Computed values

DFT-PBEsol gives cooperite (platinum(II) sulfide) (biaxially strained by -1% in the (001) plane) a perpendicular strain ε⊥ along the (001) normal of 0.868 %.
DFT-PBEsol predicts that rutile GeO2 (P42/mnm) (-1.5% biaxial strain in the (001) plane) has a perpendicular strain ε⊥ along the (001) normal of 0.995 %.
DFT (r2SCAN) gives tetragonal Sn2GeSi (P-4m2) (biaxially strained by +3.6% in the (001) plane) a perpendicular strain ε⊥ along the (001) normal of -3.005 %.
DFT-PBEsol gives tetragonal AlBN2 (P-4m2) (biaxially strained by +4.5% in the (001) plane) a perpendicular strain ε⊥ along the (001) normal of -3.259 %.
DFT-PBEsol predicts that tetragonal Zn2SSe (P-4m2) (biaxially strained by -2% in the (001) plane) has a perpendicular strain ε⊥ along the (001) normal of 2.392 %.
DFT-PBEsol gives tetragonal GaBP2 (P-4m2) (biaxially strained by +3% in the (001) plane) a perpendicular strain ε⊥ along the (001) normal of -1.955 %.
DFT-PBEsol gives tetragonal B3N2As (I-4m2) (biaxially strained by -1.6% in the (001) plane) a perpendicular strain ε⊥ along the (001) normal of 0.801 %.
DFT-PBEsol gives CuAu-ordered GaAlN2 (biaxially strained by +0.8% in the (001) plane) a perpendicular strain ε⊥ along the (001) normal of -0.903 %.